V<sub>10</sub>Si<sub>6</sub>C (P-31m, trigonal)
functional: DFT-r2SCAN
silicon electric field gradient (V<sub>zz</sub>): -3.64 ×10²¹ V/m²
Si-site field-gradient asymmetry parameter: 0.97
carbon electric field gradient (V<sub>zz</sub>): -0.44 ×10²¹ V/m²
C-site field-gradient asymmetry parameter: 0.00

Rb2AgBiCl6 (I4/m)
functional: r²SCAN+rVV10
bismuth electric field gradient (V<sub>zz</sub>): 0.32 ×10²¹ V/m²
Bi-site field-gradient asymmetry parameter: 0.01
magnitude of e²qQ/h at the Bi site: 3.23 MHz
position of the highest-frequency peak in the bismuth NQR spectrum: 0.539 MHz

LaMgIr (Pnma, orthorhombic)
functional: DFT-r2SCAN
lanthanum electric field gradient (V<sub>zz</sub>): -3.40 ×10²¹ V/m²
La-site field-gradient asymmetry parameter: 0.95
magnitude of e²qQ/h at the La site: 16.9 MHz
position of the highest-frequency peak in the lanthanum NQR spectrum: 3.27 MHz
magnesium electric field gradient (V<sub>zz</sub>): -0.47 ×10²¹ V/m²
Mg-site field-gradient asymmetry parameter: 0.55

YNiRh<sub>2</sub>B (P4/mmm, tetragonal)
functional: DFT-r2SCAN
rhodium electric field gradient (V<sub>zz</sub>): -4.95 ×10²¹ V/m²
Rh-site field-gradient asymmetry parameter: 0.58
boron electric field gradient (V<sub>zz</sub>): 0.08 ×10²¹ V/m²
B-site field-gradient asymmetry parameter: 0.00
magnitude of e²qQ/h at the B site: 0.074 MHz
position of the highest-frequency peak in the boron NQR spectrum: 0.037 MHz

MgCoSn2V3(PO4)6 (P1)
functional: r²SCAN+U
magnesium electric field gradient (V<sub>zz</sub>): 2.25 ×10²¹ V/m²
Mg-site field-gradient asymmetry parameter: 0.76
magnitude of e²qQ/h at the Mg site: 10.8 MHz
position of the highest-frequency peak in the magnesium NQR spectrum: 2.98 MHz
cobalt electric field gradient (V<sub>zz</sub>): 8.06 ×10²¹ V/m²
Co-site field-gradient asymmetry parameter: 0.71

Zr<sub>3</sub>Pd<sub>4</sub>Zn<sub>2</sub> (C2/m, monoclinic)
functional: DFT-r2SCAN
zinc electric field gradient (V<sub>zz</sub>): -1.80 ×10²¹ V/m²
Zn-site field-gradient asymmetry parameter: 0.18
magnitude of e²qQ/h at the Zn site: 5.30 MHz
position of the highest-frequency peak in the zinc NQR spectrum: 1.58 MHz

Sr<sub>3</sub>Cu<sub>4</sub>Ga<sub>2</sub> (C2/m, monoclinic)
functional: DFT-r2SCAN
gallium electric field gradient (V<sub>zz</sub>): 5.29 ×10²¹ V/m²
Ga-site field-gradient asymmetry parameter: 0.34
magnitude of e²qQ/h at the Ga site: 21.9 MHz
position of the highest-frequency peak in the gallium NQR spectrum: 11.1 MHz

BaPtZn<sub>2</sub> (Cmcm, orthorhombic)
functional: DFT-r2SCAN
barium electric field gradient (V<sub>zz</sub>): -11.1 ×10²¹ V/m²
Ba-site field-gradient asymmetry parameter: 0.83
magnitude of e²qQ/h at the Ba site: 63.1 MHz
position of the highest-frequency peak in the barium NQR spectrum: 34.9 MHz
zinc electric field gradient (V<sub>zz</sub>): 6.62 ×10²¹ V/m²
Zn-site field-gradient asymmetry parameter: 0.19

Ba<sub>2</sub>PtGaAl<sub>2</sub> (P4mm, tetragonal)
functional: DFT-r2SCAN
gallium electric field gradient (V<sub>zz</sub>): 1.62 ×10²¹ V/m²
Ga-site field-gradient asymmetry parameter: 0.00
magnitude of e²qQ/h at the Ga site: 6.69 MHz
position of the highest-frequency peak in the gallium NQR spectrum: 3.34 MHz
aluminum electric field gradient (V<sub>zz</sub>): 1.79 ×10²¹ V/m²
Al-site field-gradient asymmetry parameter: 0.11

KHg<sub>2</sub>Br<sub>5</sub> (P2<sub>1</sub>/m, monoclinic)
functional: r²SCAN+rVV10
potassium electric field gradient (V<sub>zz</sub>): 0.71 ×10²¹ V/m²
K-site field-gradient asymmetry parameter: 0.17
magnitude of e²qQ/h at the K site: 1.04 MHz
position of the highest-frequency peak in the potassium NQR spectrum: 0.520 MHz

ScPtAs (P-62m, hexagonal)
functional: DFT-r2SCAN
scandium electric field gradient (V<sub>zz</sub>): -1.76 ×10²¹ V/m²
Sc-site field-gradient asymmetry parameter: 0.76
magnitude of e²qQ/h at the Sc site: 9.38 MHz
position of the highest-frequency peak in the scandium NQR spectrum: 1.88 MHz

Sc<sub>2</sub>ZrS (R3m, rhombohedral)
functional: DFT-r2SCAN
zirconium electric field gradient (V<sub>zz</sub>): 7.14 ×10²¹ V/m²
Zr-site field-gradient asymmetry parameter: 0.00
magnitude of e²qQ/h at the Zr site: 30.4 MHz
position of the highest-frequency peak in the zirconium NQR spectrum: 9.11 MHz
sulfur electric field gradient (V<sub>zz</sub>): 1.67 ×10²¹ V/m²
S-site field-gradient asymmetry parameter: 0.00